First-principles data

Compound, Symmetry, Theory, Remark, Result
NbZrSr2O6, P4/mmm, SevenNet-0 (machine-learned potential), -, cell volume (Z = 1) 142.2 Å³
HfRuCu4, F-43m, PET-OMat-S (machine-learned potential), -, unit cell volume (Z = 4) 321.7 Å³
Na2KBP2, I4/mmm, PET-OMat-S (machine-learned potential), -, unit cell volume 315.5 Å³; number of atoms in the cell 12
Nb2PbBa3O9, P6_3/mmc, PBEsol, -, cell volume V 496.2 Å³; number of atoms in the cell 30
rutile-type FeF2, -, SevenNet-0 (machine-learned potential), -, cell volume 76.72 Å³; number of formula units Z 2
Tl4CsBrF4, R-3m, r²SCAN+rVV10, -, unit cell volume (hexagonal axes) 729.6 Å³; number of formula units Z 3
orthorhombic MgSiN2, Pna21, PBE, -, unit-cell volume (Z = 4) 173.6 Å³; volume per atom 10.85 Å³
CdNa4As2, R-3m, SevenNet-0 (machine-learned potential), -, "volume of the unit cell (hexagonal axes, 21 atoms) 613.8 Å³"
Al2YN3, P3m1, MS2, -, volume of the unit cell 76.33 Å³; number of atoms in the cell 6
ZnCdS2, R3m, Stillinger-Weber (force field), -, unit-cell volume (hexagonal axes) 265.9 Å³; number of formula units Z 3
Zr2O9As2, Cmce, r²SCAN0, -, volume of the conventional unit cell 735.8 Å³; number of atoms in the cell 52; volume per atom 14.15 Å³
VAg3S3Te, R3m, r2SCAN, -, "cell volume (hexagonal axes, Z = 3) 666.0 Å³"
Zn2BaO3, Immm, r2SCAN, -, unit cell volume (12 atoms) 159.3 Å³
Zn3SnS4, P4/mmm, HSE06, -, unit cell volume (8 atoms) 147.9 Å³; volume per atom 18.49 Å³
TaWC2, Pmm2, PBE, -, cell volume 44.27 Å³; number of formula units Z 1; volume per atom 11.07 Å³
TiBa3O5, I4/mcm, r2SCAN, -, volume of the conventional unit cell 635.4 Å³; number of formula units Z 4; volume per atom 17.65 Å³
PdCu2, P-3m1, PBEsol, -, cell volume 37.77 Å³; number of atoms in the cell 3
HfN, P63mc, MS2, -, unit cell volume (Z = 2) 57.75 Å³; volume per atom 14.44 Å³
Zr2HfC3, P-3m1, AM05, -, volume of the unit cell 75.10 Å³; number of atoms in the cell 6; volume per atom 12.52 Å³
Sc2InN3, P4/nmm, HSE06, -, conventional cell volume 141.2 Å³; number of formula units Z 2; volume per atom 11.76 Å³
B33 NiZr, -, PBEsol, -, volume of the conventional unit cell (8 atoms) 129.0 Å³
ordered Si0.1Ge0.9, I-4m2, r2SCAN, -, volume of the conventional unit cell 450.2 Å³; number of atoms in the cell 20
Mn2Fe2CaO8, C2/m, PBE+U, -, volume of the conventional unit cell 278.7 Å³; number of formula units Z 2
Ti2PbCaO6, Pmm2, PBE+U, doubtful: it relaxed to a cell whose proportions differ from the given one's by over 8%, conventional cell volume 125.1 Å³; number of formula units Z 1
CoTiSi, Pnma, PBEsol, -, volume of the unit cell (Z = 4) 151.5 Å³; volume per atom 12.62 Å³
B4NP2As, R3m, AM05, -, "unit cell volume (hexagonal axes, 24 atoms) 256.2 Å³; volume per atom 10.67 Å³"
Zn2SnPbSe4, R3m, r2SCAN, -, conventional cell volume (hexagonal axes) 558.1 Å³; number of formula units Z 3
CuCs2O2, P4_2/mbc, r2SCAN, -, unit cell volume 465.0 Å³; number of formula units Z 4
ZrSi2O6, C222, PET-OMAD-S (machine-learned potential), -, unit cell volume 308.1 Å³; number of formula units Z 2
ZnCo2Ba2, R-3m, r²SCAN+rVV10, -, cell volume V (hexagonal axes) 425.8 Å³; number of formula units Z 3
half-Heusler SnNiTi, -, OFR2, -, conventional cell volume 203.3 Å³; number of formula units Z 4; volume per atom 16.94 Å³
CoRuSi2, P2_1, PBEsol, -, volume of the conventional unit cell (8 atoms) 94.98 Å³